Calculated properties

YAuOSe in P21
functional: r2SCAN
volume: 22.4 Å³ per atom